First-principles data

compound & space group & functional & bulk modulus K [GPa] & measured \\
\hline
3C-carborundum & F-43m & PET-OMAD-S (machine-learned potential) & 213 & bulk modulus 210 GPa (cubic, polycrystal, 293 K) \\